Computed values

r2SCAN+rVV10 predicts that In4GeAs3 [I-42m] has a total spin moment of 0.00 μB per formula unit. r2SCAN predicts that Fe2Rh5Ge [Pbam, #55] has a total spin moment of 9.98 μB per formula unit. r2SCAN gives Ra2AcBiO6 [Fm-3m, #225] a total spin moment of 0.00 μB per formula unit. r2SCAN gives Y5Cu6 [Cmmm, #65] a total spin moment of 0.00 μB per formula unit. PBEsol gives LaNdFeO4 [I4mm, #107] (remark: another spin order may be lower) a total spin moment of 5.86 μB per formula unit. r2SCAN gives Fe3Zn10 [Fmm2, #42] a total spin moment of 7.13 μB per formula unit. HSE06+D3 gives PdZrCl8 [P2] a total spin moment of 0.00 μB per formula unit. WC predicts that L10 iron palladium [P4/mmm, #123] has a total spin moment of 3.25 μB per formula unit.